lautite (CuAsS) [Pnma] by r²SCAN → unit cell volume (12 atoms) 230.9 Å³, volume per atom 19.24 Å³
MnSe [Cmc2_1] by GAM → unit cell volume (8 atoms) 217.3 Å³
Ag3In(PO4)2 [C2/m] by r²SCAN → unit cell volume (Z = 2) 353.6 Å³
CeZrSbO6 [P312] by GGA-PBEsol → unit cell volume 126.1 Å³, number of atoms in the cell 9